r2SCAN predicts that orthorhombic diholmium trisulfide (Ho2S3) (space group Pnma) has a vibrational entropy (50 K) of 16.0 J/(mol K), a vibrational entropy (100 K) of 50.5 J/(mol K), a vibrational entropy (200 K) of 112.5 J/(mol K), a vibrational entropy (298 K) of 157.0 J/(mol K), a vibrational entropy (600 K) of 240.5 J/(mol K) and a vibrational entropy (1000 K) of 303.0 J/(mol K).
r2SCAN+U gives LaCo3Cr4O12 (space group Im-3) a vibrational entropy (50 K) of 10 J/(mol K), a vibrational entropy (100 K) of 54 J/(mol K), a vibrational entropy (200 K) of 186 J/(mol K), a vibrational entropy (298 K) of 314 J/(mol K), a vibrational entropy (600 K) of 608 J/(mol K) and a vibrational entropy (1000 K) of 850 J/(mol K).
r2SCAN gives orthorhombic La2Fe2S5 (space group Cmc21) a vibrational entropy (50 K) of 28.8 J/(mol K), a vibrational entropy (100 K) of 95.4 J/(mol K), a vibrational entropy (200 K) of 210.6 J/(mol K), a vibrational entropy (298 K) of 290.7 J/(mol K), a vibrational entropy (600 K) of 441.0 J/(mol K) and a vibrational entropy (1000 K) of 554.4 J/(mol K).
r2SCAN+rVV10 predicts that cubic Y5AgSe8 (space group F-43m) has a vibrational entropy (50 K) of 84 J/(mol K), a vibrational entropy (100 K) of 220 J/(mol K), a vibrational entropy (200 K) of 423 J/(mol K), a vibrational entropy (298 K) of 553 J/(mol K), a vibrational entropy (600 K) of 792 J/(mol K) and a vibrational entropy (1000 K) of 970 J/(mol K).
r2SCAN predicts that hexagonal yttrium indate (YInO3) (space group P63cm) has a vibrational entropy (50 K) of 6.0 J/(mol K), a vibrational entropy (100 K) of 24.5 J/(mol K), a vibrational entropy (200 K) of 67.0 J/(mol K), a vibrational entropy (298 K) of 103.0 J/(mol K), a vibrational entropy (600 K) of 180.5 J/(mol K) and a vibrational entropy (1000 K) of 241.5 J/(mol K).
r2SCAN+U gives triclinic MnV(PO4)2F2 (space group P-1) a vibrational entropy (50 K) of 13 J/(mol K), a vibrational entropy (100 K) of 52 J/(mol K), a vibrational entropy (200 K) of 143 J/(mol K), a vibrational entropy (298 K) of 224 J/(mol K), a vibrational entropy (600 K) of 414 J/(mol K) and a vibrational entropy (1000 K) of 578 J/(mol K).
r2SCAN predicts that rhombohedral copper sesquioxide (Cu2O3) (space group R-3c) has a vibrational entropy (50 K) of 2.0 J/(mol K), a vibrational entropy (100 K) of 13.5 J/(mol K), a vibrational entropy (200 K) of 48.5 J/(mol K), a vibrational entropy (298 K) of 82.0 J/(mol K), a vibrational entropy (600 K) of 157.0 J/(mol K) and a vibrational entropy (1000 K) of 218.0 J/(mol K).
r2SCAN gives orthorhombic Ca3NbN3 (space group Cmcm) a vibrational entropy (50 K) of 7.7 J/(mol K), a vibrational entropy (100 K) of 37.1 J/(mol K), a vibrational entropy (200 K) of 104.3 J/(mol K), a vibrational entropy (298 K) of 157.5 J/(mol K), a vibrational entropy (600 K) of 267.4 J/(mol K) and a vibrational entropy (1000 K) of 353.5 J/(mol K).
r2SCAN+U gives monoclinic Ge2V2O7 (space group C2/c) a vibrational entropy (50 K) of 13 J/(mol K), a vibrational entropy (100 K) of 51 J/(mol K), a vibrational entropy (200 K) of 130 J/(mol K), a vibrational entropy (298 K) of 200 J/(mol K), a vibrational entropy (600 K) of 358 J/(mol K) and a vibrational entropy (1000 K) of 488 J/(mol K).
r2SCAN predicts that Ca2Al3O5(OH)3 (space group Cmce) has a vibrational entropy (50 K) of 10 J/(mol K), a vibrational entropy (100 K) of 48 J/(mol K), a vibrational entropy (200 K) of 142 J/(mol K), a vibrational entropy (298 K) of 232 J/(mol K), a vibrational entropy (600 K) of 438 J/(mol K) and a vibrational entropy (1000 K) of 616 J/(mol K).
r2SCAN+rVV10 predicts that VSe3 (space group P21/m) has a vibrational entropy (50 K) of 17.2 J/(mol K), a vibrational entropy (100 K) of 49.6 J/(mol K), a vibrational entropy (200 K) of 102.4 J/(mol K), a vibrational entropy (298 K) of 138.4 J/(mol K), a vibrational entropy (600 K) of 205.6 J/(mol K) and a vibrational entropy (1000 K) of 256.4 J/(mol K).
r2SCAN predicts that orthorhombic NbCoGe (space group Pnma) has a vibrational entropy (50 K) of 4.8 J/(mol K), a vibrational entropy (100 K) of 21.9 J/(mol K), a vibrational entropy (200 K) of 57.3 J/(mol K), a vibrational entropy (298 K) of 83.4 J/(mol K), a vibrational entropy (600 K) of 133.2 J/(mol K) and a vibrational entropy (1000 K) of 171.0 J/(mol K).
r2SCAN+rVV10 gives RbAgSe4 (space group P212121) a vibrational entropy (50 K) of 57.6 J/(mol K), a vibrational entropy (100 K) of 125.4 J/(mol K), a vibrational entropy (200 K) of 215.4 J/(mol K), a vibrational entropy (298 K) of 272.4 J/(mol K), a vibrational entropy (600 K) of 375.6 J/(mol K) and a vibrational entropy (1000 K) of 451.2 J/(mol K).
r2SCAN+rVV10 predicts that orthorhombic Sc2TeS2 (space group Immm) has a vibrational entropy (50 K) of 19.5 J/(mol K), a vibrational entropy (100 K) of 52.5 J/(mol K), a vibrational entropy (200 K) of 113.5 J/(mol K), a vibrational entropy (298 K) of 157.0 J/(mol K), a vibrational entropy (600 K) of 240.5 J/(mol K) and a vibrational entropy (1000 K) of 303.0 J/(mol K).
r2SCAN+rVV10 predicts that cubic KNa2Sb (space group Fm-3m) has a vibrational entropy (50 K) of 25.2 J/(mol K), a vibrational entropy (100 K) of 69.2 J/(mol K), a vibrational entropy (200 K) of 130.0 J/(mol K), a vibrational entropy (298 K) of 168.0 J/(mol K), a vibrational entropy (600 K) of 236.8 J/(mol K) and a vibrational entropy (1000 K) of 287.6 J/(mol K).
r2SCAN+rVV10 predicts that orthorhombic strontium dibromide (SrBr2) (space group Pnma) has a vibrational entropy (50 K) of 24.3 J/(mol K), a vibrational entropy (100 K) of 60.6 J/(mol K), a vibrational entropy (200 K) of 107.4 J/(mol K), a vibrational entropy (298 K) of 136.2 J/(mol K), a vibrational entropy (600 K) of 188.1 J/(mol K) and a vibrational entropy (1000 K) of 226.2 J/(mol K). In the lab, SrBr2 (P4/n) shows a standard entropy of 135.1 J/(mol K) (298 K).